PBEsol+DMFT gives Ca$_{2}$RuNiGe$_{2}$ (space group P$\bar{4}$m2, tetragonal) an electronic specific heat coefficient C$_{el}$/T of 9.384 mJ/(mol K²).
r²SCAN gives La$_{2}$FeNiSi$_{4}$ (space group Amm2, orthorhombic) an energy above the convex hull of 38 meV/atom, an atomisation energy per atom of 5.17 eV per atom, a D(E$_{F}$) of 0.54 per eV per atom, a Sommerfeld parameter γ from the bare DOS at E$_{F}$ of 10.24 mJ/(mol K²) and a density of 5.72 g/cc.